formula & symmetry & system & functional & electronic specific-heat coefficient γ [mJ/(mol K²)] \\
\hline
Ni$_{9}$Pd$_{2}$Co & P4/mmm & - & PBEsol+DMFT & 272.5 \\
Zr6TiV3Ag2 & I4mm & - & PBEsol+DMFT & 65.06 \\
Ni$_{4}$W & C2/m & - & PBEsol+DMFT & 51.50 \\
Ga$_{2}$Co & P4/mmm & - & PBEsol+DMFT & 4.713 \\
Sn$_{3}$Ni$_{2}$Cu$_{4}$Sb$_{3}$ & R32 & - & PBEsol+DMFT & 12.76 \\
PtRu & R$\bar{3}$m & - & PBEsol+DMFT & 4.720 \\
GaCoHfMg & F$\bar{4}$3m & - & PBEsol+DMFT & 11.084 \\
CrHfP & Pnma & - & PBEsol+DMFT & 19.215 \\
Fe5B2Si & I4/mcm & +2.4% uniaxial strain along [100] & PBEsol+DMFT & 97.68 \\
HgAg$_{2}$Pd$_{4}$ & Immm & - & PBEsol+DMFT & 6.972 \\
RbMoBr6 & R-3m & - & PBEsol+DMFT & 54.312 \\
Ga$_{3}$Co$_{2}$Zr$_{3}$ & P$\bar{6}$2m & +2.25% shear strain between [1-100] and [0001] & PBEsol+DMFT & 12.688 \\